Simulation summary

- Sc3S4 (space group C2/m): r2SCAN+rVV10 ΔEf -2.20 eV atom⁻¹